First-principles data

Formula  Space group  System  Functional  Result
HgBe$_7$Te$_8$  C2, No. 5  interstitial hydrogen atom  the study of a defect (r²SCAN+rVV10, against HSE06's band edges)  defect's formation energy in mid-gap, under the growth that favours it 1.68 eV
ordered Mg$_{0.75}$Cd$_{0.25}$S  Pmn2$_1$, No. 31  lithium incorporated on the magnesium sublattice  the study of a defect (r²SCAN, against HSE06's band edges, with one trapped carrier's self-interaction removed)  defect's formation energy in mid-gap, under the growth that favours it 0.30 eV
zirconium tetrafluoride  P2$_1$/c, No. 14  interstitial sodium atom  the study of a defect (r²SCAN, against HSE06's band edges, with one trapped carrier's self-interaction removed)  defect's formation energy in mid-gap, under the growth that favours it -1.79 eV; mid-gap cost of interstitial Na from its element -3.12 eV
Cu$_3$PSe$_2$S$_2$  Pmn2$_1$, No. 31  titanium incorporated on the copper sublattice  the study of a defect (r²SCAN, against HSE06's band edges)  defect's formation energy in mid-gap, under the growth that favours it 2.66 eV; defect's formation energy in mid-gap on its cheapest site, under the growth that favours it 2.66 eV